Computed values

Within r²SCAN, Eu2HoTaO6 in P21/c (at 600 K) is found to have a median mean free path (MFP) of heat-conducting phonons of 16 nm, a median vg of heat-carrying phonons of 2.4 km s⁻¹ and a median relaxation time τ of the heat carriers of 6.0 ps.

Within r²SCAN, elpasolite ScNaCs2F6 (at 300 K) is found to have a median mean free path (MFP) of heat-conducting phonons of 19 nm, a median vg of heat-carrying phonons of 2.1 km s⁻¹ and a median relaxation time τ of the heat carriers of 8.0 ps.

Within r²SCAN, orthorhombic Pd3SrO6 in Cmmm (at 300 K) is found to have a median mean free path (MFP) of heat-conducting phonons of 160 nm, a median vg of heat-carrying phonons of 3.1 km s⁻¹ and a median relaxation time τ of the heat carriers of 41 ps.

triclinic ScPS4 in P-1 (at 600 K) was studied in r²SCAN+rVV10, where its median mean free path (MFP) of heat-conducting phonons equals 16 nm, its median vg of heat-carrying phonons equals 2.6 km s⁻¹ and its median relaxation time τ of the heat carriers equals 5.5 ps.

elpasolite Cs2NaYF6 in Fm-3m (at 300 K) was studied in r²SCAN, where its median mean free path (MFP) of heat-conducting phonons equals 10 nm, its median vg of heat-carrying phonons equals 1.9 km s⁻¹ and its median relaxation time τ of the heat carriers equals 4.3 ps.

MgF2 in Pa-3 (at 300 K) was studied in r²SCAN, where its median mean free path (MFP) of heat-conducting phonons equals 8.7 nm, its median vg of heat-carrying phonons equals 3.4 km s⁻¹ and its median relaxation time τ of the heat carriers equals 3.0 ps.

Within r²SCAN, okayamalite (Ca2SiB2O7) (at 600 K) is found to have a median mean free path (MFP) of heat-conducting phonons of 19 nm, a median vg of heat-carrying phonons of 4.9 km s⁻¹ and a median relaxation time τ of the heat carriers of 3.1 ps.

Within r²SCAN, chalcopyrite SnBeAs2 (at 600 K) is found to have a median mean free path (MFP) of heat-conducting phonons of 100 nm, a median vg of heat-carrying phonons of 2.4 km s⁻¹ and a median relaxation time τ of the heat carriers of 39 ps.

Within r²SCAN, cubic La6Sb4O12Se3 in Fd-3m (at 300 K) is found to have a median mean free path (MFP) of heat-conducting phonons of 23 nm, a median vg of heat-carrying phonons of 2.1 km s⁻¹ and a median relaxation time τ of the heat carriers of 11 ps.

Within r²SCAN, rhombohedral Cr3NiMg2S8 in R-3m (at 300 K) is found to have a median mean free path (MFP) of heat-conducting phonons of 53 nm, a median vg of heat-carrying phonons of 3.4 km s⁻¹ and a median relaxation time τ of the heat carriers of 12 ps.

Within r²SCAN, SrCaIn4O8 in R3m (at 600 K) is found to have a median mean free path (MFP) of heat-conducting phonons of 30 nm, a median vg of heat-carrying phonons of 2.5 km s⁻¹ and a median relaxation time τ of the heat carriers of 9.6 ps.

Within r²SCAN+U, FeCrO3 in R-3 (at 300 K) is found to have a median mean free path (MFP) of heat-conducting phonons of 67 nm, a median vg of heat-carrying phonons of 4.3 km s⁻¹ and a median relaxation time τ of the heat carriers of 14 ps.

Within r²SCAN, monoclinic Bi2TeO6 in P21/c (at 300 K) is found to have a median mean free path (MFP) of heat-conducting phonons of 30 nm, a median vg of heat-carrying phonons of 1.8 km s⁻¹ and a median relaxation time τ of the heat carriers of 14 ps.

Within r²SCAN+rVV10, orthorhombic Sr3Te2Se in Immm (at 300 K) is found to have a median mean free path (MFP) of heat-conducting phonons of 31 nm, a median vg of heat-carrying phonons of 1.9 km s⁻¹ and a median relaxation time τ of the heat carriers of 15 ps.

tetragonal Bi2Pt2ZrMg in I-42d (at 600 K) was studied in r²SCAN, where its median mean free path (MFP) of heat-conducting phonons equals 35 nm, its median vg of heat-carrying phonons equals 1.8 km s⁻¹ and its median relaxation time τ of the heat carriers equals 18 ps.

cubic VBi12O20 in I23 (at 300 K) was studied in r²SCAN+U, where its median mean free path (MFP) of heat-conducting phonons equals 18 nm, its median vg of heat-carrying phonons equals 1.6 km s⁻¹ and its median relaxation time τ of the heat carriers equals 9.3 ps.

Within r²SCAN, tetragonal Bi2EuO4Cl in P4/mmm (at 600 K) is found to have a median mean free path (MFP) of heat-conducting phonons of 11 nm, a median vg of heat-carrying phonons of 2.2 km s⁻¹ and a median relaxation time τ of the heat carriers of 5.6 ps.

Within r²SCAN, Zr3Pd3Sb4 in I-43d (at 600 K) is found to have a median mean free path (MFP) of heat-conducting phonons of 15 nm, a median vg of heat-carrying phonons of 2.2 km s⁻¹ and a median relaxation time τ of the heat carriers of 6.2 ps.

MnP2O7 in P-1 (at 600 K) was studied in r²SCAN+U, where its median mean free path (MFP) of heat-conducting phonons equals 9.0 nm, its median vg of heat-carrying phonons equals 3.6 km s⁻¹ and its median relaxation time τ of the heat carriers equals 2.6 ps.

Within r²SCAN, YbMoO4Cl in P-1 (at 300 K) is found to have a median mean free path (MFP) of heat-conducting phonons of 24 nm, a median vg of heat-carrying phonons of 2.4 km s⁻¹ and a median relaxation time τ of the heat carriers of 9.3 ps.

monoclinic Ga2SeS2 in Cc (at 600 K) was studied in r²SCAN, where its median mean free path (MFP) of heat-conducting phonons equals 45 nm, its median vg of heat-carrying phonons equals 2.2 km s⁻¹ and its median relaxation time τ of the heat carriers equals 18 ps.

AgInSnSe4 in I-4 (at 300 K) was studied in r²SCAN+rVV10, where its median mean free path (MFP) of heat-conducting phonons equals 65 nm, its median vg of heat-carrying phonons equals 1.6 km s⁻¹ and its median relaxation time τ of the heat carriers equals 34 ps.

Within r²SCAN+rVV10, WTe2 in Pmn21 (at 600 K) is found to have a median mean free path (MFP) of heat-conducting phonons of 33 nm, a median vg of heat-carrying phonons of 2.0 km s⁻¹ and a median relaxation time τ of the heat carriers of 12 ps.